Simulation summary

crystal & symmetry & system & lab value & theory & remark & result \\
\hline
ordered Ag2Te0.5Se0.5 & No. 38 & - & - & r²SCAN & - & states at the Fermi level per eV per atom of its element (Ag 4d) 0.004; states at the Fermi level per eV per atom of its element (Te 5s) 0.00; states at the Fermi level per eV per atom of its element (Te 5p) 0.025; states at the Fermi level per eV per atom of its element (Se 4p) 0.026 \\
Mg2Sc6N & No. 225 & - & - & GGA-PBEsol & doubtful & phonon-limited resistivity at 300 K 56.8 μΩ cm \\
Sm2RhGe2 & C2/m & - & - & PBEsol+DMFT at 600 K with a fixed double counting, paramagnetic & 4f levels left out; 4f moments left out & paramagnet's gap by DMFT 0.0 eV; mass enhancement by DMFT 1.03; electronic heat capacity coefficient γ by DMFT, per formula unit 5.9 mJ/(mol K²); instantaneous local moment by DMFT 1.206 μB; lasting local moment by DMFT 0.04 μB \\
AgV2S4 & C2/m & - & - & r²SCAN & - & elastic constant (C11) 80.8 GPa; elastic constant (C12) 42.2 GPa; elastic constant (C13) 44.8 GPa; elastic constant (C22) 137 GPa; elastic constant (C23) 49.2 GPa; elastic constant (C33) 120 GPa \\
La4RhAg3 & No. 25 & - & - & optB86b-vdW & - & density of states within about 0.2 eV of the Fermi level 0.933 states/eV per atom \\
Cr3Rh4Ir & No. 139 & - & - & r²SCAN & - & states at the Fermi level 0.78 per eV per atom \\
(11-20) CoNiCu3 surface & No. 160 & thickness t = 6.2 Å & - & HISS & doubtful: it includes the strain energy of another functional's geometry & surface energy 1.25 J/m2 \\
Zr5Cd4PbB8 & No. 187 & - & - & r²SCAN & - & energy of formation -0.71 eV/atom \\
Fr2LiMn3F12 & No. 148 & - & - & HSE06 & - & sizes of the largest moments within atomic spheres (Mn) 3.27 μB \\
Ta5Cr & No. 164 & - & - & GGA-PBEsol & - & volume 16.6 Å³/atom \\
TlCuGa2Br8 & P-3 & - & - & r2SCAN+rVV10 & - & electron mass (in the ab plane) 0.41 m_e; electron mass (along c) 0.43 m_e \\
V2GaSn2 & Cmce & - & - & r²SCAN & - & absorption of a small sphere in water (400 to 700 nm) 10 μm²/μm³; absorption of a small sphere in water (700 to 1350 nm) 3.7 μm²/μm³ \\
ZrPt & Pmma & - & - & GGA-PBEsol & - & lowest optical phonon at the zone centre (negative if imaginary) 57.78 cm⁻¹ \\
Li2BeSiO4 & No. 82 & - & - & derived from HSE06, and from the study of self-trapping (r2SCAN, with the carrier's self-interaction removed), with any spin-orbit correction & - & calculated band gap, with any spin-orbit shift, less the depth of the self-trapped hole's level 5.66 eV \\
α-CsCl & No. 221 & geometry: r2SCAN-rVV10 & bulk modulus = 18.2 GPa (CsCl type) & RPA & - & bulk modulus 20 GPa \\
KTaO3/Ba0.5Pb0.5SnO3 heterostructure grown on KTaO3(001) & - & - & - & a dielectric-dependent hybrid+SOC & - & hole barrier from the first layer into the second -0.300 eV; calculated first layer's gap 3.775 eV; calculated second layer's gap 3.159 eV \\
CaYBiSe4 & No. 10 & - & - & r2SCAN+rVV10 & - & bulk over shear modulus 1.56; longitudinal sound speed 3.92 km/s; transverse sound speed 2.30 km/s; mean sound speed 2.55 km/s; Debye temperature 249 K; minimum lattice thermal conductivity 0.51 W/(m K) \\
Hf4BiAs2P & P-6m2 & - & - & r²SCAN & - & energy of formation -0.96 eV/atom \\
orthorhombic Ba2PdF6 (100) with a cubic SnTe (100) overlayer & - & - & - & r2SCAN+rVV10 & - & work of separation 0.79 J/m²; shortest distance across 2.21 Å; interface dipole -0.62 eV \\
a-Hf16.67O66.67Si16.67 & - & P-on-Hf substitution & - & HSE06 & this method missed its lab check; a learned potential made the glass; often inside a band & standard deviation over sites of the vertical level above valence band (charge 0 to +1) 0.85 eV \\
GeHgSe2 & No. 160 & - & - & rVV10 & doubtful: the gap is so narrow that the bands may be crossed or inverted & calculated smallest direct gap 0.300 eV \\
HoMnCu4P3 & No. 62 & - & - & r²SCAN & - & field gradient Vzz (Mn) -1.68 ×10²¹ V/m²; field gradient's asymmetry (Mn) 0.04; quadrupole coupling size (Mn) 13.4 MHz; highest NQR line (Mn) 4.01 MHz \\
(001) Dy2ThGa4 surface & No. 71 & - & - & RPBE & - & adsorption energy of H by RPBE -0.21 eV; adsorption energy of OH by RPBE -1.52 eV; adsorption energy of H less that of OH by RPBE 1.31 eV \\
(101) BiGa2S4 surface & No. 126 & top layer half a plane of S, then half a plane of Ga, half a plane of S, S, Ga, S and Bi & - & r²SCAN & - & outer atoms move out from slab middle (S) -0.06 Å \\